DFT results

Task: estimate the DFT-r2SCAN result for CrMo₂VN₄ (P6̄m2).
Answer: conventional cell volume 72.66 Å³ and number of atoms in the cell 8

Q: What does PET-OMat-S (machine-learned potential) give for PbAl₂ (Fm3̄m)?
A: The conventional cell volume (Z = 4) is 331.0 Å³.

Task: estimate the DFT-HSE06 result for Al₂La₂O₂Se₃S (Pmc2₁).
Answer: conventional cell volume (Z = 2) 389.4 Å³

Q: What does PET-OMat-S (machine-learned potential) give for Pd2AuIn (P42/mmc)?
A: The conventional cell volume (Z = 4) is 276.0 Å³.

Q: What does WC give for Ca2GeSe3 (P-3m1)?
A: The conventional cell volume (Z = 1) is 146.0 Å³.

Q: What does r²SCAN+D3(BJ) give for InSbS₃ (Cm)?
A: The conventional cell volume (10 atoms) is 233.9 Å³.

Task: estimate the rigid-ion Morse (force field) result for SnSiO₄ (R3̄m).
Answer: conventional cell volume (hexagonal axes) 802.0 Å³, number of atoms in the cell 36 and volume per atom 22.28 Å³

Task: estimate the vdW-DF2 result for elemental silicon-I.
Answer: conventional cell volume 174.2 Å³ and number of atoms in the cell 8

Task: estimate the DFT-r2SCAN result for Zn₃AuNi (P2₁/m).
Answer: conventional cell volume (Z = 2) 137.4 Å³ and volume per atom 13.74 Å³

Task: estimate the DFT-PBEsol result for Ga3AsSb2 (I-4m2).
Answer: conventional cell volume 320.1 Å³ and number of formula units Z 2

Q: What does MACE-MPA-0 (machine-learned potential) give for HgCdZnSe₂Te (Cm)?
A: The conventional cell volume (24 atoms) is 722.6 Å³.

Q: What does DFT-r2SCAN give for TaFe₂Te₄ (P4̄2m)?
A: The conventional cell volume is 221.6 Å³ and the number of formula units Z is 1.

Q: What does SevenNet-l3i5 (machine-learned potential) give for rocksalt lanthanum monoselenide?
A: The conventional cell volume is 227.5 Å³ and the number of atoms in the cell is 8.

Q: What does SCAN+rVV10 give for TiTeS (Cm)?
A: The conventional cell volume (Z = 6) is 433.1 Å³.

Task: estimate the r²SCAN+U result for Zn5Ni24CrO30 (C2/m).
Answer: conventional cell volume 1115 Å³ and number of formula units Z 2

Q: What does DFT-PBEsol give for Ca2MgS3 (Cc)?
A: The conventional cell volume (Z = 4) is 657.7 Å³ and the volume per atom is 27.40 Å³.

Q: What does DFT-PBEsol give for AgAl4 (P-6m2)?
A: The conventional cell volume (10 atoms) is 162.9 Å³.

Task: estimate the DFT-r2SCAN result for Al₃NiSiN₅ (P2₁).
Answer: conventional cell volume 410.8 Å³, number of formula units Z 4 and volume per atom 10.27 Å³

Q: What does DFT (LDA) give for copper (Fm3̄m)?
A: The conventional cell volume is 43.31 Å³ and the number of atoms in the cell is 4.

Task: estimate the DFT-r2SCAN result for Ti3VFe2C (Fd-3m).
Answer: conventional cell volume (Z = 16) 1457 Å³ and volume per atom 13.01 Å³

Q: What does r²SCAN+rVV10 give for Co₂MoW₂Ta (Fmm2)?
A: The conventional cell volume (24 atoms) is 339.3 Å³.

Task: estimate the r²SCANh result for Hf11SnN16 (P-4).
Answer: conventional cell volume (28 atoms) 304.1 Å³ and volume per atom 10.86 Å³

Task: estimate the r²SCAN+U+rVV10 result for CrMnTlCl₆ (F4̄3m).
Answer: conventional cell volume 913.7 Å³ and number of atoms in the cell 36

Task: estimate the r²SCAN+rVV10 result for CrMnZnTe₃ (P3m1).
Answer: conventional cell volume 1962 Å³, number of atoms in the cell 78 and volume per atom 25.16 Å³

Q: What does MACE-MPA-0 (machine-learned potential) give for MnAgIn2S4 (I-42m)?
A: The conventional cell volume is 399.4 Å³, the number of formula units Z is 2 and the volume per atom is 24.96 Å³.

Task: estimate the HSE06+D3 result for C₁₀H₈As₃O₆Nb (C2).
Answer: conventional cell volume 792.5 Å³ and number of atoms in the cell 56

Q: What does DFT-r2SCAN give for IrMgGe₂ (Cmcm)?
A: The conventional cell volume is 266.2 Å³ and the number of atoms in the cell is 16.

Q: What does DFT-PBEsol give for RuAg (P4/mmm)?
A: The conventional cell volume (2 atoms) is 29.89 Å³.

Q: What does r²SCAN+rVV10 give for ScAuCs₂I₆ (P4/mmm)?
A: The conventional cell volume is 404.1 Å³ and the number of formula units Z is 1.

Q: What does DFT-PBEsol give for Zn₂Cu₃Ca (P6/mmm)?
A: The conventional cell volume is 91.98 Å³, the number of formula units Z is 1 and the volume per atom is 15.33 Å³.

Q: What does BEEF-vdW give for GaZnPdRu (Pmmm)?
A: The conventional cell volume is 57.42 Å³ and the number of atoms in the cell is 4.

Task: estimate the DFT-r2SCAN result for double perovskite OsBa₂LiO₆.
Answer: conventional cell volume (40 atoms) 532.0 Å³ and volume per atom 13.30 Å³